Computed values

Fe2O(PO4) in C2/c, No. 15
functional: r2SCAN+U
bulk modulus B0: 166 GPa

Bi4PdTe3 in R3m, No. 160
functional: r2SCAN+rVV10
bulk modulus B0: 46 GPa

Sr2Pt4ZnAl3 in P-4m2, No. 115
functional: r2SCAN
bulk modulus B0: 104 GPa

Be3SiAs2Te2 in Cmm2, No. 35
functional: r2SCAN
bulk modulus B0: 70 GPa